Computed values

Q: What does r2SCAN meta-GGA give for V5RhGa2 (P-4m2)?
A: The shear modulus is 102 GPa, the E-modulus is 262 GPa, the Poisson coefficient is 0.28, the ρ_calc is 7.74 g/cc, the bulk modulus B is 199 GPa and the A^U is 0.20.

Task: estimate the r2SCAN+rVV10 result for lanthanum oxyfluoride (100) [P4/nmm] grown on praseodymium(III) oxide (110) [Ia3̄].
Answer: work of separation 2.21 J/m2, shortest nearest-neighbour distance across the interface 2.31 angstrom and interface dipole barrier 0.191 eV

Q: What does r2SCAN meta-GGA give for Ba₃(AsO₄)₂ (R3̄m)?
A: The Ba phonon band center is 98 cm-1, the As phonon band center is 328 cm-1 and the O phonon band center is 415 cm-1.

Q: What does r2SCAN meta-GGA give for Y₂MoO₄(SeO₃)₂ (P1̄)?
A: The shear modulus is 43.8 GPa, the E-modulus is 111 GPa, the Poisson coefficient is 0.27, the ρ_calc is 4.86 g/cc, the bulk modulus B is 80.5 GPa and the A^U is 0.61.